Formula  Symmetry  System  Theory  Remark  Defect formation enthalpy with the Fermi energy at midgap [eV]
hexagonal gallium telluride  -  O-on-Te substitution, defect formation energy minimized over growth conditions  r2SCAN+rVV10 with HSE06 band edges  -  1.41
BaAuSF  Cmme  Eu on Ba's site, in the growth that favours it most  r2SCAN with HSE06 band edges  -  0.25
Sr2Bi2O2S3  C2/m  F on S's site, site 4i at 0.37 0 0.29, in the growth that favours it most  r2SCAN with HSE06 band edges  further charges may be stable  1.16
CuYCaTeSe<sub>2</sub>  No. 63  Ca vacancy, defect formation energy minimized over growth conditions  r2SCAN+rVV10 with HSE06 band edges  -  0.25
majindeite (Mo<sub>3</sub>Mg<sub>2</sub>O<sub>8</sub>)  -  Cl-on-O substitution, Wyckoff site 2a, (x, y, z) = (0, 0, 0.05), atomic chemical potentials minimizing the defect formation energy  r2SCAN with HSE06 band edges  -  0.96
IrSb<sub>2</sub>  No. 14  C-on-Sb substitution, lattice site 4e (0.16, 0.64, 0.32), growth environment where the defect forms most readily  r2SCAN with HSE06 band edges  -  3.92
Sr<sub>4</sub>O<sub>4</sub>Se<sub>3</sub>  No. 6  S-on-O substitution, 1b site (0.67, 0.5, 0.33), under growth conditions most favorable to the defect  r2SCAN with HSE06 band edges  further charges may be stable  3.34
PrNaO<sub>2</sub>  No. 141  Zr-on-Pr substitution, defect formation energy minimized over growth conditions  r2SCAN with HSE06 band edges  further charges may be stable  -0.38
rock-salt barium sulfide  No. 225  Cl-on-S substitution, defect formation energy minimized over growth conditions  r2SCAN+rVV10 with HSE06 band edges  -  -1.29
BiAgCa<sub>2</sub>S<sub>4</sub>  No. 42  Tb-on-Ca substitution, defect formation energy minimized over growth conditions  r2SCAN with HSE06 band edges  -  0.16
WO<sub>3</sub> (tungsten trioxide)  No. 113  F-on-O substitution, lattice site 4e (0.24, 0.74, 0.51), growth environment where the defect forms most readily  r2SCAN with HSE06 band edges  further charges may be stable; The perfect crystal gains by a distortion that a defect or a carrier set off in another calculation, so it is probably unstable at 0 K, and these numbers are for the undistorted form; Its formation energy is below zero at every Fermi level, so either the crystal takes up this defect in bulk, or a competing phase that would limit it isn't listed  -1.29
M-terbium tantalate  -  Pr-on-Tb substitution, defect formation energy minimized over growth conditions  r2SCAN with HSE06 band edges  -  0.13
HoNaRb<sub>2</sub>F<sub>6</sub>  No. 87  O-on-F substitution, lattice site 4e (0, 0, 0.26), growth environment where the defect forms most readily  r2SCAN with HSE06 band edges  -  1.71
La<sub>2</sub>Si<sub>2</sub>O<sub>7</sub> (lanthanum disilicate)  No. 1  F-on-O substitution, Wyckoff site 1a, (x, y, z) = (0.64, 0.04, 0.01), atomic chemical potentials minimizing the defect formation energy  r2SCAN with HSE06 band edges  further charges may be stable  -0.05
tetragonal silicon disulfide  No. 122  As-on-Si substitution, defect formation energy minimized over growth conditions  r2SCAN with HSE06 band edges  -  1.19
Ca<sub>3</sub>AsCl<sub>3</sub>  No. 221  O-on-Cl substitution, defect formation energy minimized over growth conditions  r2SCAN+rVV10 with HSE06 band edges  further charges may be stable  1.52
ScBiTe<sub>3</sub>  No. 160  Pb-on-Bi substitution, defect formation energy minimized over growth conditions  r2SCAN+rVV10 with HSE06 band edges  -  -0.43
ε-Bi2O3  Pccn  interstitial Li, in the growth that favours it most  r2SCAN with HSE06 band edges  -  0.19
Ba<sub>2</sub>OTe  No. 129  O vacancy, defect formation energy minimized over growth conditions  r2SCAN+rVV10 with HSE06 band edges  further charges may be stable  -1.22
SnMgAg<sub>2</sub>S<sub>4</sub>  No. 82  Sn on the Mg site, defect formation energy minimized over growth conditions  r2SCAN with HSE06 band edges  further charges may be stable  1.03
Tl<sub>3</sub>BSe<sub>3</sub>  No. 11  Be-on-B substitution, defect formation energy minimized over growth conditions  r2SCAN+rVV10 with HSE06 band edges  -  0.25
ErNaO<sub>2</sub>  No. 15  Cl-on-O substitution, 8f (0.21, 0.44, 0.21), growth conditions giving the lowest defect formation energy  r2SCAN with HSE06 band edges  further charges may be stable  1.26
Cd2Si2AsP3  C2  Al on Si's site, in the growth that favours it most  r2SCAN with HSE06 band edges  -  0.27
LaV3O9  P21/m  Zr on La's site, in the growth that favours it most  r2SCAN with HSE06 band edges  -  1.33
RhSbAs  P21/c  As vacancy, in the growth that favours it most  r2SCAN with HSE06 band edges  -  1.95
B1 magnesium oxide  -  Pt in an interstitial position, defect formation energy minimized over growth conditions  r2SCAN with HSE06 band edges  further charges may be stable  10.54
Ga<sub>3</sub>LaSrO<sub>7</sub>  No. 35  Zr-on-La substitution, defect formation energy minimized over growth conditions  r2SCAN with HSE06 band edges  -  0.50
AlInSb<sub>2</sub>  No. 122  Sb on the Al site, defect formation energy minimized over growth conditions  r2SCAN+rVV10 with HSE06 band edges  -  1.47
Bi2Se2S  R3m  Se on S's site, in the growth that favours it most  r2SCAN+rVV10 with HSE06 band edges  further charges may be stable; Its formation energy is below zero at every Fermi level, so either the crystal takes up this defect in bulk, or a competing phase that would limit it isn't listed  -0.11
ZnBeTe2  Pmn21  Ho on Zn's site, in the growth that favours it most  r2SCAN+rVV10 with HSE06 band edges  further charges may be stable  2.46
beta-HfMo2O8  C2/c  O vacancy, site 8f at 0.13 0.46 0.66, in the growth that favours it most  r2SCAN with HSE06 band edges  further charges may be stable  0.15
Ag<sub>2</sub>ZnSnS<sub>4</sub> (silver zinc tin sulfide)  No. 121  Zn vacancy, defect formation energy minimized over growth conditions  r2SCAN with HSE06 band edges  further charges may be stable  1.19